First-principles data

* SrBr₂·H₂O (space group Pnma): DFT-r2SCAN bulk-to-shear modulus ratio 2.13, longitudinal sound velocity 3.50 km s⁻¹, transverse sound velocity 1.88 km s⁻¹, average elastic wave velocity v_m 2.10 km s⁻¹, characteristic Debye temperature Θ 234 K, glass limit of κ_lat 0.57 W/(m·K)
* ReNa₃Rb₂O₆ (space group C2/m): DFT-r2SCAN volume per atom 15 A^3/atom
* PtNO2F6 (space group Cmmm): DFT (LDA) DOS within ~0.2 eV of E_F 0.748 states/eV per atom, spin polarization near E_F -59.31 %, maximum atom-resolved spin moment 0.448 μB
* chalcopyrite silver aluminium telluride, neutral Te monovacancy, Te-rich: r²SCAN+rVV10 defect formation enthalpy ΔH_f 2.7 eV
* PoO₂ (polonium dioxide) (space group Fm3̄m): B3LYP computed smallest direct gap 4.42 eV, computed E_g^SOC 2.32 eV, calculated density 9.69 g/cc, E_hull (compound itself excluded from the hull) 119 meV/atom; vs lab value: density 8.9 g/cm³
* orthorhombic silicon disulfide, (110) slab, S termination above S and 2 Si: r²SCAN+rVV10 computed surface gap 3.09 eV
* SnPd₆Mn₂ (space group P1̄): DFT-r2SCAN EFG V_zz (Mn) 1.69 ×10²¹ V/m², electric field gradient asymmetry η at the manganese nucleus 0.78, magnitude of e²qQ/h at the Mn site 13.5 MHz, highest nuclear quadrupole resonance frequency of manganese 3.71 MHz, EFG V_zz (Sn) -3.94 ×10²¹ V/m², electric field gradient asymmetry η at the tin nucleus 0.54
* CaMgO₂ (calcium magnesium oxide) (space group R3̄m): r²SCAN+U magnetization M 0.0 μB/atom
* Ga₂BeGeN₄ (space group Pmn2₁): DFT-r2SCAN volume per atom 10 A^3/atom
* ThNa₂GeS₄ (space group P2/m): r²SCAN + SOC SOC-corrected r2SCAN band gap 1.87 eV
* LiSiBO₄ (space group I4̄): DFT-r2SCAN EFG V_zz (Li) 0.148 ×10²¹ V/m², electric field gradient asymmetry η at the lithium nucleus 0.00, magnitude of e²qQ/h at the Li site 0.143 MHz, highest nuclear quadrupole resonance frequency of lithium 0.071 MHz, EFG V_zz (Si) 0.75 ×10²¹ V/m², electric field gradient asymmetry η at the silicon nucleus 0.00
* SrMg2As2 (space group P-3m1): r²SCAN+rVV10 vibrational free energy at 50 K 33 meV/atom, vibrational free energy at 100 K 29 meV/atom, vibrational free energy at 200 K 12 meV/atom, vibrational free energy at 298 K -16 meV/atom, vibrational free energy at 600 K -145 meV/atom, vibrational free energy at 1000 K -376 meV/atom